DFT results

At the r²SCAN + spin-orbit coupling level, Ge7Si9 in Pm (remark: The undoped crystal's own electrons and holes change the coefficient by 10 μV/K or more up to 10¹⁸ per cm³ at 600 K and up to 10¹⁹ at 900 K, and the second set's often at heavier doping and lower temperature too. Those values hang on the gap, and on giving electrons and holes the same relaxation time. r2SCAN usually makes a gap too narrow. HSE06 gives these bands a gap of 0.95 eV) shows an intrinsic Seebeck coefficient along the least conductive principal axis at room temperature of -304 uV/K, an intrinsic Seebeck coefficient along the least conductive principal axis at 600 K of -96 uV/K and an intrinsic Seebeck coefficient along the least conductive principal axis at 900 K of -39 uV/K.
According to HSE06 + spin-orbit coupling, Cu9SbAs2S12 in I-42m, no. 121 has an intrinsic thermopower at room temperature of -128 uV/K, an intrinsic thermopower at 600 K of -18 uV/K and an intrinsic thermopower at 900 K of 2 uV/K.
According to r²SCAN + spin-orbit coupling, chalcopyrite LiGaTe2 in I-42d has an intrinsic thermopower at 900 K of 178 uV/K.
According to HSE06 + spin-orbit coupling, β-ZrSi in Cmcm has an undoped a-axis Seebeck coefficient at room temperature of -6 uV/K, an undoped a-axis Seebeck coefficient at 600 K of -13 uV/K, an undoped a-axis Seebeck coefficient at 900 K of -21 uV/K, an intrinsic Seebeck coefficient along the b axis at room temperature of -17 uV/K, an intrinsic Seebeck coefficient along the b axis at 600 K of -32 uV/K and an intrinsic Seebeck coefficient along the b axis at 900 K of -45 uV/K.